HSE06 hybrid DFT gives a silicon–nitrogen divacancy (VSi–VN) in sinoite (N₂OSi₂) (remark: v_N–v_Si(-2) can rearrange into a lower defect; v_N–v_Si can rearrange into a lower defect; v_N(0) can rearrange into a lower defect; v_N can rearrange into a lower defect; the host may rearrange around v_Si(-2); v_Si can rearrange into a lower defect) a binding energy of the complex (E_F at midgap, > 0 is attractive) of 5.03 eV.